{"formula": "triclinic Zr3Y4O12", "sg": "P-1", "case": "electron transport", "xc": "r²SCAN with spin–orbit coupling", "peak relaxation-time-normalized power factor at 300 K [×10¹⁰ W/(m K² s)]": 7.0, "peak relaxation-time-normalized power factor at 600 K [×10¹⁰ W/(m K² s)]": 14, "peak relaxation-time-normalized power factor at 900 K [×10¹⁰ W/(m K² s)]": 16}
{"formula": "rhombohedral Sn4PdNi2", "sg": "R-3m", "xc": "r²SCAN", "colour parameter L*": 81, "color coordinate a*": -1, "CIE 1976 b* coordinate": -3, "CIELAB chroma C*": 3}
{"formula": "tetragonal Zn2ZrHf", "sg": "P4/mmm", "xc": "r²SCAN", "elastic stiffness constant C11 [GPa]": 157, "elastic stiffness constant C12 [GPa]": 102, "elastic stiffness constant C13 [GPa]": 101, "elastic stiffness constant C33 [GPa]": 159, "elastic stiffness constant C44 [GPa]": 85.2, "elastic stiffness constant C66 [GPa]": 83.7}
{"formula": "tetragonal Al2Pd5U", "sg": "I4/mmm", "xc": "LDA", "density of states N(E) averaged over approximately EF ± 0.2 eV [states/eV per atom]": 1.388, "spin polarization around the Fermi energy [%]": 82.73, "max. atomic spin moment ms [Bohr magnetons]": 1.820}
{"formula": "B1 MgO", "case": "Co in an interstitial position (Co_i)", "xc": "HSE06", "E_ZPL (electron capture, initial charge +2) [eV]": 3.86, "relaxation energy E_rel (electron capture, initial charge +2) [eV]": 1.65, "average phonon energy for electron capture in charge state +2 [meV]": 73, "classical ΔEb for nonradiative electron capture at charge +2 [eV]": 0.74, "free-to-bound emission peak (radiative electron capture, initial q = +2) [eV]": 2.21, "FWHM at 300 K of the luminescence from electron capture by a centre of charge +2 [eV]": 0.87}
{"formula": "α-Si3N4", "case": "Ga-on-Si substitution (Ga_Si), 6c (0.09, 0.83, 0.29)", "xc": "r²SCAN with HSE06 band edges", "remark": "further charges may be stable", "number of unpaired electrons (q = 0)": 1, "number of unpaired electrons (q = -1)": 0.00}
{"formula": "triclinic CoAu2(CN)8·8H2O", "sg": "P-1", "xc": "r²SCAN+rVV10", "electron effective mass mn* (density of states) [m_e]": 11, "conduction band effective density of states Nc at 300 K [per cm³]": 8.9e+20, "gap to the next-higher conduction band in the same spin channel [eV]": 0.15, "energy distance to the bottom of the conduction band of opposite spin [eV]": 0.25, "effective mass of a hole (m*h) [m_e]": 19, "density of states effective mass of holes [m_e]": 12}
{"formula": "BC8 Si", "case": "ε_biax = +1% in the (110) plane", "xc": "r²SCAN", "remark": "doubtful: differences from other cells or methods may come from unequal k-meshes, smearings or other settings", "lowest optical phonon frequency at Γ (imaginary shown as negative) [cm^-1]": 175.2}
{"formula": "tetragonal Ni2TiSc", "sg": "P4/mmm", "xc": "vdW-DF-cx", "density of states N(E) averaged over approximately EF ± 0.2 eV [states/eV per atom]": 0.998, "Fermi velocity averaged over the Fermi surface [10⁵ m/s]": 3.242}
{"formula": "Zr5S2", "sg": "C2/c", "xc": "r²SCAN", "compression modulus [GPa]": 125}
{"formula": "Sc3CoAl5", "sg": "Amm2", "case": "Ni substituting for Co, 1 in 4", "xc": "PBEsol", "density of states N(E) averaged over approximately EF ± 0.4 eV [states/eV per atom]": 0.504}
{"formula": "non-crystalline (Sn0.73Si0.27)O2", "xc": "r²SCAN", "remark": "a learned potential made the glass", "ε(0)": 11.246}